Calculated properties

Cs6CoZnCl10 (space group I-42m) was studied in TPSS (remark: another spin order may be lower), where its total magnetic moment equals 3.00 μB/formula unit.
V6C2N (space group P-31m) was studied in r²SCAN+rVV10, where its total spin moment equals 0.00 μB/formula unit.
Within r²SCAN, CaRu2O6 (space group P-31m) is found to have a magnetic moment of 0.00 μB per formula unit.
ScZrFeNi (space group P4mm) was studied in r²SCAN, where its magnetic moment equals 0.8 μB per formula unit.
Within r²SCAN, LaCoSb (space group Cmcm) is found to have a total spin moment of 0.00 μB/formula unit.
TaNb3Mn2Ru6 (space group I4mm) was studied in AM05 (remark: another spin order may be lower), where its magnetic moment equals 8.69 μB per formula unit.
full-Heusler Co2MnSn was studied in r²SCAN, where its net magnetic moment per formula unit equals 5.2 μB.
Within GGA-PBE, Ni8Bi8SI (space group P4) is found to have a magnetic moment per formula unit of 0.00 μB.
Within PBEsol+SOC, ScMn2Si2 (space group I4/mmm) (remark: other calculations of this phase find no net moment) is found to have a net moment per formula unit of 3.37 μB.
NiInAlO4 (space group P2221) was studied in r²SCAN+U (remark: the magnetic order is undecided), where its total magnetic moment per formula unit equals 1.00 μB.
Within r²SCAN, Ag2GaAlSe2S2 (space group C2) is found to have a magnetic moment per formula unit of 0.00 μB.
Within r²SCAN+rVV10, AgTcCl5 (space group P-1) is found to have a total spin moment of 0.00 μB per formula unit.
Tb16WP15 (space group Im-3m) was studied in r²SCAN (remark: 4f moments left out), where its total magnetic moment equals 0.00 μB/formula unit.
Within GGA-PBE, Y2Ta3Si4 (space group P21/c) is found to have a net magnetic moment per formula unit of 0.00 μB.
Within r²SCAN, Cd2Fe2Ta2O9 (space group P-3c1) (remark: another spin order may be lower) is found to have a net magnetic moment per formula unit of 8.00 μB.
Within HSE06, Ag3VO4 (space group I-42m) is found to have a magnetic moment of 0.00 μB per formula unit.
Within r²SCAN, rock salt ThS is found to have a net moment per formula unit of 0.00 μB.
rutile-type SiO2 was studied in r²SCAN0, where its total spin moment per formula unit equals 0.00 μB.
Within GGA-PBE, FePd4 (space group R-3m) (remark: another spin order may be lower) is found to have a total magnetic moment of 4.07 μB/formula unit.
Within HSE06, Al4WO8 (space group P21/c) is found to have a total magnetic moment of 0.00 μB/formula unit.
Within r²SCAN+rVV10, InOCl (space group Pmmn) is found to have a total magnetic moment of 0.00 μB per formula unit.
Gd6C3Cl5 (space group C2/m) was studied in GGA-PBE, where its magnetic moment equals 0.00 μB/formula unit.
ZrIrCo4 (space group F-43m) was studied in HSE06 (remark: another spin order may be lower), where its net moment equals 8.22 μB per formula unit.
cubic CsSnI3 (space group Pm-3m) was studied in r²SCAN+rVV10, where its total spin moment per formula unit equals 0.00 μB.